Calculated properties

Lu₂NbO₈V [C2, no. 5]; GGA-PBEsol; volume of the unit cell 276.7 Å³; number of formula units Z 2
B₂NbO₈Ta [I4̄m2, no. 119]; GGA-PBEsol; volume of the unit cell 211.9 Å³; number of formula units Z 2; volume per atom 8.831 Å³
Al₂AsBP₂ [Imm2, no. 44]; GGA-PBE; volume of the unit cell (12 atoms) 220.9 Å³
Au₃Nb₄ [P6/mmm, no. 191]; PET-MAD-S 1.6 (machine-learned potential); volume of the unit cell (7 atoms) 125.0 Å³; volume per atom 17.85 Å³
CdO₆Sn₂Zn [Ibca, no. 73]; r²SCAN; volume of the unit cell 992.8 Å³; number of formula units Z 8; volume per atom 12.41 Å³
BiSbSe3 [Cc]; GGA-PBE; volume of the unit cell 610.0 Å³; number of atoms in the cell 20
AgAuCl₂ [C2/m, no. 12]; r2SCAN+rVV10; volume of the unit cell (Z = 2) 197.9 Å³
BiGaNi₂ [Pmc2₁, no. 26]; PET-MAD-S 1.6 (machine-learned potential); volume of the unit cell (8 atoms) 130.5 Å³; volume per atom 16.31 Å³
AlCo₃Fe₂ [C2/m, no. 12]; GGA-PBEsol; volume of the unit cell 133.1 Å³; number of formula units Z 2
Ge₂Ni₃Sc₂ [Cm, no. 8]; GGA-PBEsol; volume of the unit cell 202.9 Å³; number of atoms in the cell 14
ClFTeTh [P2₁/m, no. 11]; r2SCAN+D4; volume of the unit cell 197.0 Å³; number of atoms in the cell 8
PbSi5Ge5C [Cm]; revPBE; volume of the unit cell (24 atoms) 528.9 Å³